## trigonal SbSnTe (P3m1, #156), wavelength: 300, thickness: 10
PBEsol results
power reflection coefficient at 300 nm: 67 %
plasmonic quality factor −ε_1/ε_2 at 300 nm: 1.52
lightness index L*: 90
a*: -1
b* color value (+ yellow, − blue): -1
chroma: 1